Q: What does G0W0+BSE give for Cs₃H₆Rh (Fm3̄m)?
A: The index of refraction at 589 nm (excitons included) is 1.980.

Q: What does HSE06+BSE give for beta-N₄Si₃ (+1.12% shear strain between [0001] and [11-20])?
A: The index of refraction at 589 nm (excitons included) is 2.145.
In experiments on unstrained N4Si3 (β, P63/m), the refractive index is 2.02 (single crystal, at 589 nm, in the basal plane, immersion).